PET-OMat-S (machine-learned potential) predicts that K$_{2}$CaMgAs$_{2}$ (#115) has a unit cell volume of 183.1 Å³ and a number of atoms in the cell of 6. r2SCAN predicts that NaLiO (Pnma) has a unit cell volume (12 atoms) of 117.0 Å³ and a volume per atom of 9.750 Å³. PBE gives Ga$_{3}$NAs$_{2}$ (#156) a unit cell volume (Z = 1) of 117.8 Å³ and a volume per atom of 19.63 Å³. r2SCAN predicts that Ta2BP (P63/mmc) has a unit cell volume of 111.7 Å³ and a number of formula units Z of 2. r²SCAN0 gives Ba2Sr2As2O (I4/mmm) a unit cell volume (Z = 2) of 412.4 Å³. PBEsol gives Ba$_{4}$Al$_{2}$Ge$_{2}$AsP (#6) a unit cell volume of 321.7 Å³ and a number of atoms in the cell of 10. r2SCAN predicts that CaRhHgH (#187) has a unit cell volume of 68.12 Å³ and a number of formula units Z of 1. r2SCAN predicts that Lu3CmS6 (P21/m) has a unit cell volume (20 atoms) of 447.4 Å³. r2SCAN predicts that Pt2O3F2 (C2/m) has a unit cell volume of 347.5 Å³, a number of formula units Z of 4 and a volume per atom of 12.41 Å³. HSE06 predicts that TeO$_{3}$ (#62) has a unit cell volume (Z = 4) of 188.2 Å³. r2SCAN gives Cd$_{3}$RhO$_{6}$ (#148) a unit cell volume (hexagonal axes, 60 atoms) of 790.8 Å³. PET-OMAD-S (machine-learned potential) gives Nb$_{2}$O$_{5}$ (#12) (remark: doubtful: a label or description may not fit the structure that was computed) a unit cell volume (Z = 2) of 250.5 Å³. MACE-MPA-0 (machine-learned potential) gives VAu$_{6}$Ni (#123) a unit cell volume (Z = 1) of 134.9 Å³ and a volume per atom of 16.87 Å³. HSE06 gives Pt$_{3}$IrSi$_{2}$ (#115) a unit cell volume of 89.96 Å³ and a number of formula units Z of 1. r2SCAN gives ScGeO (#129) a unit cell volume (6 atoms) of 93.60 Å³. r2SCAN predicts that NaBSe$_{2}$ (#53) has a unit cell volume (16 atoms) of 416.8 Å³.